Calculated properties

According to r2SCAN, Cu2Ga2Te3Se (C2) has a fixed-lattice dE_CBM/dT at 300 K of -0.16 meV/K, a zero-point shift ΔE_CBM excluding lattice expansion of -14 meV and a conduction band edge shift at 300 K (fixed lattice) of -52 meV.